SCAN+rVV10 gives MgHfPd2 in No. 225 a volume of the conventional unit cell (16 atoms) of 263.1 Å³. r2SCAN+rVV10 predicts that Ag4Bi3GeTe8 in No. 166 has a unit cell volume (hexagonal axes) of 1344 Å³ and a number of atoms in the cell of 48.